Calculated properties

Ba4Au9Al13 in P-6m2 by DFT-r2SCAN => average Bader volume of Ba 24.9 Å3, average Bader volume of Au 33.7 Å3, average Bader volume of Al 10.9 Å3
Ir3Ga7 in Im-3m by DFT-r2SCAN => average Bader volume of Ir 21.8 Å3, average Bader volume of Ga 14.7 Å3
Th6RuSn2 in P-62m by DFT-r2SCAN => average Bader volume of Th 28.5 Å3, average Bader volume of Ru 25.9 Å3, average Bader volume of Sn 32.5 Å3
NdPS in Pnma by DFT-r2SCAN => average Bader volume of Nd 18.3 Å3, average Bader volume of P 22.2 Å3, average Bader volume of S 25.7 Å3
Fe4InSb12 in Im-3 by DFT-r2SCAN => average Bader volume of Fe 13.6 Å3, average Bader volume of In 24.3 Å3, average Bader volume of Sb 26.4 Å3
LaGeBi in Cmcm by r2SCAN+rVV10 => average Bader volume of La 23.9 Å3, average Bader volume of Ge 28.2 Å3, average Bader volume of Bi 32.8 Å3
Li4ScPu3Se8 in R-3m by DFT-r2SCAN => average Bader volume of Li 4.2 Å3, average Bader volume of Sc 11.2 Å3, average Bader volume of Pu 21.0 Å3, average Bader volume of Se 35.6 Å3
EuAgP4O12 in P21/c by DFT-r2SCAN => average Bader volume of Ag 19.3 Å3, average Bader volume of Eu 15.0 Å3, average Bader volume of P 2.8 Å3, average Bader volume of O 15.4 Å3
CrMn2Zn in P4/mmm by DFT-r2SCAN => average Bader volume of Cr 13.8 Å3, average Bader volume of Mn 13.8 Å3, average Bader volume of Zn 15.2 Å3
MnC4H4O4·4H2O in P-1 by r2SCAN+U+rVV10 => average Bader volume of Mn 10.0 Å3, average Bader volume of H 3.0 Å3, average Bader volume of C 6.6 Å3, average Bader volume of O 16.4 Å3
AgTaF6 in P42/mcm by DFT-r2SCAN => average Bader volume of Ag 20.2 Å3, average Bader volume of Ta 8.6 Å3, average Bader volume of F 14.8 Å3
Y3Au2Si4 in C2/m by DFT-r2SCAN => average Bader volume of Y 15.5 Å3, average Bader volume of Au 27.4 Å3, average Bader volume of Si 20.0 Å3
CaPd4Si2 in P42/mnm by DFT-r2SCAN => average Bader volume of Ca 12.8 Å3, average Bader volume of Pd 18.4 Å3, average Bader volume of Si 13.9 Å3
ZrNb6Sn6 in P6/mmm by DFT-r2SCAN => average Bader volume of Zr 17.8 Å3, average Bader volume of Nb 17.0 Å3, average Bader volume of Sn 25.6 Å3
Ni5GeSe2 in I4/mmm by r2SCAN+rVV10 => average Bader volume of Ni 11.0 Å3, average Bader volume of Ge 12.4 Å3, average Bader volume of Se 23.7 Å3
Mg2Rh6C in Fm-3m by DFT-r2SCAN => average Bader volume of Mg 5.1 Å3, average Bader volume of Rh 17.4 Å3, average Bader volume of C 6.8 Å3